Calculated properties

1. LiMgB3 [R-3m]: DFT (r2SCAN) volume 10.6 Å³ per atom
2. Nb2 V1 W3 [P4/mmm]: mBEEF computed band gap 0.00 eV
3. GdAlO3 perovskite [Pnma], (100) surface, ending in 2 O over Gd, Al2O2, Gd, 2 O, 2 O, Gd and Al2O: DFT (r2SCAN) filled surface states above valence top 0.49 eV, empty surface states below conduction bottom 0.41 eV, tensile surface stress averaged over directions 1.8 N/m
4. As1 Cd1 Ge1 P1 [Cc], at 300 K: DFT (r2SCAN) median free path (heat carriers) 240 nm, median speed (heat carriers) 2.4 km/s, median lifetime (heat carriers) 88 ps
5. P-3m1 TiS2(0001) on C2/c BeP2(11-1): r²SCAN+rVV10 work of separation 0.74 J/m², shortest distance across 2.07 Å, interface dipole 1.66 eV
6. PtSO4 [I222]: r²SCAN+rVV10 electron mass (along c) 1.0 m_e, electron mass (along a) 1.1 m_e, electron mass (along b) 50 m_e
7. Ba2Ca8ZnCd [I4/mmm]: MACE-MPA-0 (machine-learned potential) shear modulus (Hill average) 9.85 GPa, Young's modulus (Hill average) 24.75 GPa, highest zone-centre vibration of the computed cell 151.5 cm⁻¹, energy of mixing from BaCa4Zn and BaCa4Cd in the P4/mmm structure 2.864 meV/atom, Poisson's ratio (Hill average) 0.257, longitudinal speed of sound in a polycrystal 3.358 km/s
8. NdTe (100)/SrSe (100) interface, lattice match 2: r²SCAN+rVV10 with HSE06 band edges (remark: this method failed a lab check: a barrier's change between two metals on one substrate; 4f levels left out) electron barrier 0.671 eV, hole barrier 2.27 eV
9. Rh5 V3 [Pbam]: DFT (r2SCAN) formation energy -0.41 eV per atom
10. Ca₂SnO₄ (calcium orthostannate) [Pbam], (110) surface, outermost layer Ca, subsurface O, from the bulk band edges: DFT (r2SCAN) surface electron affinity 1.21 eV
11. Os1 S1 Sb1(010) surface [P2₁/c], outermost layer SbS, subsurface Os: DFT (r2SCAN) outer atoms move out from slab middle (S) 0.01 Å, outer atoms move out from slab middle (Sb) 0.11 Å
12. orthorhombic lanthanum gallate [Pnma]: DFT (r2SCAN) rms displacement at 298 K (La, a) 0.073 Å, rms displacement at 298 K (La, b) 0.069 Å, rms displacement at 298 K (La, c) 0.069 Å, rms displacement at 298 K (Ga, a) 0.058 Å, rms displacement at 298 K (Ga, b) 0.059 Å, rms displacement at 298 K (Ga, c) 0.058 Å
13. Ag1 F8 Na2 Ti1 [Cmmm]: DFT (r2SCAN) electrons per atom (filled shells, Ag 4d) 9.3, band centre from the valence band top (filled shells, Ag 4d) -2.15 eV, electrons per atom (filled shells, Ti 3d) 1.7, band centre from the valence band top (filled shells, Ti 3d) -4.33 eV, electrons per atom (filled shells, F 2p) 5.6, band centre from the valence band top (filled shells, F 2p) -2.90 eV
14. Au6 Bi1 Pd2 [C2/m]: DFT (r2SCAN) states at the Fermi level per eV per atom of its element (Pd 4d) 0.30, states at the Fermi level per eV per atom of its element (Au 5d) 0.086, states at the Fermi level per eV per atom of its element (Bi 6s) 0.057, states at the Fermi level per eV per atom of its element (Bi 6p) 0.47
15. DySe (dysprosium monoselenide), (001) thin film, about 12 Å thick: DFT-PBEsol work function 2.65 eV
16. Ca2 Li3 S6 Ta1 [C2/m]: DFT (r2SCAN) volume 19.6 Å³ per atom
17. Ga2 In7 [P3̄1m]: DFT (r2SCAN) states at the Fermi level per eV per atom of its element (In 5s) 0.093, states at the Fermi level per eV per atom of its element (In 5p) 0.29, states at the Fermi level per eV per atom of its element (Ga 4s) 0.066, states at the Fermi level per eV per atom of its element (Ga 4p) 0.35
18. Al1 H6 La1 [R3̄m]: DFT (r2SCAN) energy above hull 0.0 meV/atom, cohesive energy 3.12 eV/atom, density 3.69 g/cm³
19. Cs2 K1 La3 Se1 Te5 [P1]: DFT-PBEsol transverse speed of sound in a polycrystal 1.701 km/s, elastic Debye temperature 165.5 K
20. BiScMoO6 [P-31c]: DFT (r2SCAN) field gradient Vzz (O) 3.78 ×10²¹ V/m², field gradient's asymmetry (O) 0.07, quadrupole coupling size (O) 2.34 MHz, highest NQR line (O) 0.701 MHz
21. Ga2 Mg1 Sc1 [P4/mmm]: DFT-PBEsol density of states within about 0.2 eV of the Fermi level 0.301 states/eV per atom, shear modulus (Hill average) 57.24 GPa, Young's modulus (Hill average) 136.5 GPa, elastic constant C11 138.0 GPa, elastic constant C12 24.31 GPa, elastic constant C13 49.85 GPa
22. Cu1 Ga1 Hg2 S4 [Aem2]: DFT (r2SCAN) energy relative to the I-4 order 8.018 meV/atom
23. Ag1 Ba2 Ge4 Mg3 [P4̄m2]: DFT (r2SCAN) absorption of a small sphere in water (400 to 700 nm) 15 μm²/μm³, absorption of a small sphere in water (700 to 1350 nm) 11 μm²/μm³
24. Ga2 Se4 Te1 [I4/m], iodine replacing selenium (I_Se): hybrid DFT (HSE06) (remark: further charges may be stable) transition level above valence band (+1/0) 1.85 eV, transition level below conduction band (+1/0) 0.35 eV